Simulation summary

compound, space group, case, method, remark, result
CaLa2Rh2, P4/mbm, -, DFT-r2SCAN, -, volume 25.3 Å³ per atom
Li2CeMnS4, Imma, -, DFT-r2SCAN, -, hole mass (along a) 0.53 m_e; hole mass (along b) 0.89 m_e
Zr4BN3, "Pm-3m, no. 221", -, DFT-r2SCAN, -, electron phonon coupling lambda 0.61; three lowest branches share of lambda 29 %; superconducting temperature 5.3 K; superconducting temperature anisotropic 6.0 K; superconducting temperature by McMillan's formula 6.1 K; superconducting temperature by Allen and Dynes formula 6.3 K
Ni2GdP2, "I4/mmm, no. 139", -, PBEsol+DMFT, -, largest lasting moment of a d shell in the paramagnet 0.021 μB; largest instantaneous moment of a d shell 0.967 μB; mass enhancement of the quasiparticles 1.144
YMgNi2Ge2, P-3m1, -, DFT-r2SCAN, -, field gradient Vzz (Y) -1.96 ×10²¹ V/m²; field gradient's asymmetry (Y) 0.00; field gradient Vzz (Mg) 0.68 ×10²¹ V/m²; field gradient's asymmetry (Mg) 0.00; quadrupole coupling size (Mg) 3.26 MHz; highest NQR line (Mg) 0.977 MHz
ScNbC, Pmmn, -, DFT-r2SCAN, -, colour CIELAB (L*) 72; colour CIELAB (a*) 3; colour CIELAB (b*) 7; colour CIELAB (C*) 8
ordered Zn0.5Hg0.5Se, "P3m1, no. 156", keeping the CdHgSe2 lattice, SOGGA11, -, lowest optical phonon at the zone centre (negative if imaginary) -30.53 cm⁻¹
Ga4CdP4S, "R3m, no. 160", -, r2SCAN+rVV10, -, volume 20.9 Å³ per atom
AgGeTe4, "P2_1/m, no. 11", -, r2SCAN+rVV10, -, plasma frequency 2.11 eV; rms Fermi velocity 3.32 ×10⁵ m/s; resistivity times mean free path 40.4 ×10⁻¹⁶ Ω m²; lowest plasma frequency 1.48 eV; highest plasma frequency 2.39 eV; resistivity times mean free path along best axis 31.8 ×10⁻¹⁶ Ω m²
MgZnS2, P-4m2, -, DFT-HSE06, -, electronic permittivity 4.40; refractive index 2.10; birefringence 0.024; reflectance below the gap 0.125; electronic polarisability 10.7 Å³ per formula unit
wurtzite zinc(II) sulfide, -, "Cu on the Zn site, defect formation energy minimized over growth conditions", r2SCAN with HSE06 band edges, further charges may be stable, formation energy with Fermi level in mid gap 0.04 eV
trigonal dititanium carbide, "R-3m, no. 166", -, DFT-HSE06, -, density of states within about 0.2 eV of the Fermi level 0.511 states/eV per atom; mean Fermi velocity 3.804 10⁵ m/s
TbTl2LiCl6, "P2_1/c, no. 14", -, DFT-HSE06, 4f levels left out, theoretical least direct gap 5.33 eV; theoretical band gap with spin-orbit coupling 4.93 eV; theoretical least direct gap with spin-orbit coupling 5.04 eV
PdNb2Te4, "C2/m, no. 12", -, DFT-HSE06, -, theoretical band gap 0.00 eV
Li2CaRuCl8, P-1, -, r2SCAN+rVV10, -, field gradient Vzz (Li) 0.057 ×10²¹ V/m²; field gradient's asymmetry (Li) 0.86; quadrupole coupling size (Li) 0.055 MHz; highest NQR line (Li) 0.031 MHz; field gradient Vzz (Ca) 3.11 ×10²¹ V/m²; field gradient's asymmetry (Ca) 0.62
(11-20)-oriented ordered Sr0.5Ca0.5ZnSn surface, "P3m1, no. 156", 9.3 Å thick film, DFT-PBEsol, -, surface energy 0.90 J/m²
ZnMgLa2S5, "Cmc2_1, no. 36", at 600 kelvin, DFT-r2SCAN, -, lattice thermal conductivity within one 100 nm grain (a) 1.5 W/(m K); lattice thermal conductivity within one 100 nm grain (b) 0.95 W/(m K); lattice thermal conductivity within one 100 nm grain (c) 0.89 W/(m K)
Ga3LaSrO7, "Cmm2, no. 35", -, DFT-r2SCAN, -, volume 14.4 Å³ per atom
SmN, Fm-3m, holes, r2SCAN with spin–orbit coupling, "The undoped crystal's own electrons and holes change the coefficient by 10 μV/K or more up to 10¹⁹ per cm³ at 300 K, up to 10²⁰ at 600 K and up to 10²⁰ at 900 K, and the second set's often at heavier doping and lower temperature too. Those values, of which some even have their sign reversed, hang on the gap, and on giving electrons and holes the same relaxation time. r2SCAN usually makes a gap too narrow. In the DFT code and without spin-orbit coupling, HSE06 gives these bands a gap of 0.65 eV", Seebeck coefficient at 600 K (doping 1e+18 per cm³) -90 μV/K; Seebeck coefficient at 600 K (doping 1e+19 per cm³) 32 μV/K; Seebeck coefficient at 600 K (doping 1e+20 per cm³) 253 μV/K; Seebeck coefficient at 600 K (doping 1e+21 per cm³) 131 μV/K
NbKSi2O7, "P4bm, no. 100", -, DFT-r2SCAN, -, refractive indices for light polarised (across c) 1.731; refractive indices for light polarised (along c) 1.739
(201)-oriented P2TeSe2 surface, "C2/m, no. 12", -, r2SCAN+rVV10, -, surface energy 0.19 J/m²
Sc2RuIn, P4/mmm, -, DFT-r2SCAN, -, "electrons per atom (filled shells, Sc 3d) 1.8; band centre from the Fermi level (filled shells, Sc 3d) -1.95 eV; electrons per atom (filled shells, Ru 4d) 7.5; band centre from the Fermi level (filled shells, Ru 4d) -2.15 eV; electrons per atom (filled shells, In 5s) 1.2; band centre from the Fermi level (filled shells, In 5s) -5.91 eV"
TiUKTe5, "Pmma, no. 51", -, r2SCAN+rVV10, -, field gradient Vzz (K) -0.31 ×10²¹ V/m²; field gradient's asymmetry (K) 0.95; quadrupole coupling size (K) 0.458 MHz; highest NQR line (K) 0.261 MHz; field gradient Vzz (Ti) -2.87 ×10²¹ V/m²; field gradient's asymmetry (Ti) 0.10
IrRb2Cl2F4, "C2/m, no. 12", -, r2SCAN shifted to the HSE06 gap, -, refractive index at 589 nm (along b) 1.65; refractive index at 589 nm (at 42° from c) 1.71; refractive index at 589 nm (at 39° from a) 1.81